Calculated properties

When Ga3In2Bi5 (space group I-4m2) is calculated with r2SCAN+SOC, the cell volume is 701.5 Å³, the number of formula units Z is 2 and the volume per atom is 35.08 Å³.
When Co$_2$IrPd (space group P4/mmm) is calculated with r2SCAN, the volume of the conventional unit cell is 52.60 Å³ and the number of formula units Z is 1.